Calculated properties

Compound  Symmetry  Functional  Result
Hf2N3Ru  No. 71  HISS  cell volume 132.1 Å³; number of formula units Z 2; volume per atom 11.01 Å³
CSe2  No. 164  rVV10  unit cell volume (Z = 1) 52.75 Å³; volume per atom 17.58 Å³
γ-H4IN  -  rev-vdW-DF2  conventional cell volume 160.7 Å³; number of formula units Z 2; volume per atom 13.39 Å³
Sn2Ge5Se5Te2  Imm2  GGA-PBEsol  unit-cell volume 686.6 Å³; number of atoms in the cell 28
Cu2HgSiS4  Pmn21  r²SCAN  cell volume V 307.5 Å³; number of formula units Z 2
GeMgO6Te  No. 150  r²SCAN+U+rVV10  volume of the conventional unit cell (27 atoms) 279.2 Å³
RbKSc2S4  P-6m2  GGA-PBEsol  unit cell volume 182.8 Å³; number of atoms in the cell 8; volume per atom 22.84 Å³
GaInSe2  No. 12  MACE-MPA-0+D3(BJ) (machine-learned potential)  unit cell volume 886.0 Å³; number of atoms in the cell 32; volume per atom 27.69 Å³